* MgSnZr4 in No. 97, constrained to the Zr4AlSn lattice: r2SCAN mean distance to the nearest neighbour 2.831 Å, mean distance from the Mg site to its 10 nearest neighbours 2.938 Å
* a-(HfO2)0.571(SiO2)0.254(La2O3)0.058(TiO2)0.116: r2SCAN+rVV10 (remark: a learned potential made the glass; this method failed its lab check; its conductivities tend to be low) Allen-Feldman thermal conductivity (100 K) 0.340 W/(m K), Allen-Feldman thermal conductivity (150 K) 0.460 W/(m K), Allen-Feldman thermal conductivity (200 K) 0.551 W/(m K), Allen-Feldman thermal conductivity (250 K) 0.618 W/(m K), Allen-Feldman thermal conductivity (400 K) 0.732 W/(m K), Allen-Feldman thermal conductivity (500 K) 0.769 W/(m K)
* CsRb2Ir3Se6 in Cm, on the lattice of CsRb2Ir3S6: HSE06 calculated smallest direct gap 2.139 eV
* Al3Co3Si(10-11) slab in No. 166: r2SCAN surface energy 1.78 J/m2
* HfPt6Sc in No. 225: the RPA on formation and cohesion (on r2SCAN's orbitals) cohesive energy by the RPA 6.61 eV per atom, formation energy by the RPA -1.14 eV per atom
* Cd5HgTe8Zn2 in No. 156: Stillinger-Weber (force field) lowest optical phonon at the zone centre (negative if imaginary) 17.38 cm⁻¹
* Ti2MoC in C2/m: rev-vdW-DF2 lowest optical phonon at the zone centre (negative if imaginary) 121.5 cm⁻¹
* MgZrRuAu in P4mm: r2SCAN formation energy -0.52 eV/atom
* Fe3Ga2GeIr3Ti3 in No. 44, double counting: fixed, bands: pbesol, kelvin: 600: PBEsol+DMFT at 600 K with a fixed double counting, paramagnetic paramagnet's gap by DMFT 0.0 eV, mass enhancement by DMFT 1.80, electronic heat capacity coefficient γ by DMFT, per formula unit 37.3 mJ/(mol K²), paramagnet's largest lasting local moment along one axis by DMFT 0.62 μB, largest instantaneous local moment along one axis by DMFT 1.77 μB
* H2InO14Rb3Si5 in No. 9: r2SCAN bulk modulus 48 GPa
* Al2AuCaPt in No. 129: r2SCAN states at Fermi level with spin-orbit coupling 0.49 per eV per atom
* CsRbTe3(1 1 0) slab in No. 36, d_slab = 20.5 Å: LDA surface ionization energy 4.12 eV